Computed values

r2SCAN gives BiY3Li4S8 (space group R-3m, no. 166) a unit cell volume (hexagonal axes) of 995.5 Å³ and a number of formula units Z of 3.
PBEsol predicts that rock-salt TiN (space group Fm-3m) has a unit cell volume (8 atoms) of 74.31 Å³ and a volume per atom of 9.289 Å³.
mBEEF predicts that NH4At (space group Imm2, no. 44) has a unit cell volume (Z = 2) of 210.7 Å³.
LDA gives ordered InP0.5As0.5 (space group P21/m, no. 11) a unit cell volume of 208.7 Å³, a number of atoms in the cell of 8 and a volume per atom of 26.08 Å³.